Calculated properties

- C₂₀H₃₉N₅O₇ (space group P1): r2SCAN+rVV10 conventional cell volume 565.9 Å³, number of formula units Z 1
- ZrTeF₂ (space group Pmmn): SevenNet-0 (machine-learned potential) cell volume V 130.8 Å³, number of atoms in the cell 8
- LaAgZn2 (space group F-43m): PBEsol conventional cell volume (Z = 4) 325.0 Å³
- HfSbN (space group Cmcm): r2SCAN unit cell volume 254.6 Å³, number of formula units Z 4, volume per atom 21.22 Å³